SnHgAg$_2$Se$_4$ (Pmn2$_1$), Nd-on-Hg substitution, optimal growth conditions for forming the defect by r2SCAN+rVV10 with HSE06 band edges -> formation energy with the Fermi level at midgap 0.83 eV
YScO$_3$ (yttrium scandate) (P6$_3$cm), Cl-on-O substitution, 6c site (0.36, 0, 0.44), most favorable growth conditions for this defect by r2SCAN with HSE06 band edges (remark: further charges may be stable) -> formation energy with the Fermi level at midgap -0.16 eV
Ca$_3$(BO$_3$)$_2$ (calcium orthoborate) (R-3c), Ge-on-B substitution, optimal growth conditions for forming the defect by r2SCAN with HSE06 band edges (remark: further charges may be stable) -> formation energy with the Fermi level at midgap 2.02 eV
ScAgSe$_2$ (P-3m1), Ag antisite on the Sc site, optimal growth conditions for forming the defect by r2SCAN with HSE06 band edges (remark: further charges may be stable) -> formation energy with the Fermi level at midgap 0.09 eV
Ga$_2$BaAs$_2$ (P2$_1$/c), C-on-As substitution, 4e position (0.24, 0.68, 0.05), grown under conditions most conducive to this defect by r2SCAN+rVV10 with HSE06 band edges (remark: further charges may be stable) -> formation energy with the Fermi level at midgap 2.15 eV
ferroelectric lithium niobate, missing Li atom, optimal growth conditions for forming the defect by r2SCAN with HSE06 band edges -> formation energy with the Fermi level at midgap 0.71 eV
stibnite-type BiSbSe$_3$, N-on-Se substitution, 4c site (0.21, 0.25, 0.3), most favorable growth conditions for this defect by r2SCAN+rVV10 with HSE06 band edges -> formation energy with the Fermi level at midgap 2.71 eV
DyNaSe$_2$ (R-3m), interstitial H, optimal growth conditions for forming the defect by r2SCAN+rVV10 with HSE06 band edges -> formation energy with the Fermi level at midgap 2.02 eV
ordered HgGe$_{0.5}$Si$_{0.5}$As$_2$ (I-4), O-on-As substitution, optimal growth conditions for forming the defect by r2SCAN+rVV10 with HSE06 band edges -> formation energy with the Fermi level at midgap 2.32 eV
CoSb2-type rhodium diphosphide, Se-on-P substitution, 4e position (0.34, 0.62, 0.13), grown under conditions most conducive to this defect by r2SCAN with HSE06 band edges (remark: further charges may be stable) -> formation energy with the Fermi level at midgap 0.46 eV
CdGa4As4S (R3m), Ce on Cd's site, in the growth that favours it most by r2SCAN with HSE06 band edges (remark: further charges may be stable) -> formation energy with the Fermi level at midgap 1.99 eV
PdZnLa$_2$O$_6$ (P2$_1$/c), missing Zn atom, Δμ from equilibrium with the host's decomposition products by r2SCAN with HSE06 band edges -> formation energy with the Fermi level at midgap 2.00 eV
YVO$_4$ (yttrium orthovanadate) (Cmcm), Mg-on-Y substitution, optimal growth conditions for forming the defect by r2SCAN with HSE06 band edges -> formation energy with the Fermi level at midgap 0.93 eV
ordered Cd$_{0.5}$Zn$_{0.5}$GeP$_2$ (I-4), Ge antisite on the Zn site, optimal growth conditions for forming the defect by r2SCAN with HSE06 band edges -> formation energy with the Fermi level at midgap 1.07 eV
chalcopyrite cadmium tin phosphide, Sm-on-Cd substitution, optimal growth conditions for forming the defect by r2SCAN+rVV10 with HSE06 band edges (remark: further charges may be stable) -> formation energy with the Fermi level at midgap 1.61 eV
Dy$_2$OS$_2$ (Pnma), native S interstitial, optimal growth conditions for forming the defect by r2SCAN with HSE06 band edges -> formation energy with the Fermi level at midgap 0.98 eV
SrCaSe2 (P4/nmm), Sr vacancy, in the growth that favours it most by r2SCAN+rVV10 with HSE06 band edges -> formation energy with the Fermi level at midgap 1.00 eV
Al$_4$P$_6$S$_{18}$ (C2), Br-on-S substitution, 4c site (0.08, 0.02, 0.76), most favorable growth conditions for this defect by r2SCAN+rVV10 with HSE06 band edges -> formation energy with the Fermi level at midgap 1.43 eV
Zr$_2$Ba$_3$O$_7$ (I4/mmm), missing Zr atom, optimal growth conditions for forming the defect by r2SCAN with HSE06 band edges (remark: further charges may be stable) -> formation energy with the Fermi level at midgap 2.33 eV
BaMg2Sb2 (P-3m1), Al on Mg's site, in the growth that favours it most by r2SCAN+rVV10 with HSE06 band edges -> formation energy with the Fermi level at midgap 0.17 eV
BiAgP$_2$S$_6$ (P-1), Cl-on-S substitution, 2i, frac. coords. 0.18 0.82 0.08, growth conditions minimizing the defect's E$_{form}$ by r2SCAN+rVV10 with HSE06 band edges -> formation energy with the Fermi level at midgap 0.51 eV
PtSi$_3$P$_2$ (P1), O-on-P substitution, 1a site, fractional coordinates 0.94, 0.56, 0.6, growth limit where the defect forms most readily by r2SCAN with HSE06 band edges -> formation energy with the Fermi level at midgap 2.45 eV
K$_2$TeI$_6$ (potassium hexaiodotellurate) (P2$_1$/c), missing K atom, Δμ from equilibrium with the host's decomposition products by r2SCAN+rVV10 with HSE06 band edges (remark: further charges may be stable) -> formation energy with the Fermi level at midgap 0.54 eV
GaCdCuS$_3$ (Cm), Mg-on-Cu substitution, optimal growth conditions for forming the defect by r2SCAN with HSE06 band edges -> formation energy with the Fermi level at midgap 0.13 eV
Nb$_2$Ba$_4$TeO$_{12}$ (R3m), interstitial H, optimal growth conditions for forming the defect by r2SCAN with HSE06 band edges -> formation energy with the Fermi level at midgap 0.16 eV
Pr$_2$O$_2$Te (praseodymium oxytelluride) (I4/mmm), missing O atom, optimal growth conditions for forming the defect by r2SCAN with HSE06 band edges (remark: further charges may be stable) -> formation energy with the Fermi level at midgap -0.28 eV
HgCu$_2$SiSe$_4$ (Pmn2$_1$), Cr-on-Cu substitution, optimal growth conditions for forming the defect by r2SCAN with HSE06 band edges -> formation energy with the Fermi level at midgap 1.28 eV
CdCON2H4Cl2 (P-1), O on N's site, site 2i at 0.23 0.84 0.42, in equilibrium with the phases into which the crystal would decompose by r2SCAN+rVV10 with HSE06 band edges -> formation energy with the Fermi level at midgap 1.13 eV
tetragonal chalcocite (copper(I) sulfide), O-on-S substitution, optimal growth conditions for forming the defect by r2SCAN with HSE06 band edges -> formation energy with the Fermi level at midgap 1.13 eV
CsAsSe$_2$ (Pbca), native Cs interstitial, optimal growth conditions for forming the defect by r2SCAN+rVV10 with HSE06 band edges (remark: further charges may be stable) -> formation energy with the Fermi level at midgap 2.41 eV
chalcostibite copper antimony disulfide (Pnma), missing Sb atom, optimal growth conditions for forming the defect by r2SCAN+rVV10 with HSE06 band edges (remark: further charges may be stable) -> formation energy with the Fermi level at midgap 1.26 eV
epsilon-bismuth(III) oxide (Pccn), Eu-on-Bi substitution, optimal growth conditions for forming the defect by r2SCAN with HSE06 band edges -> formation energy with the Fermi level at midgap 1.23 eV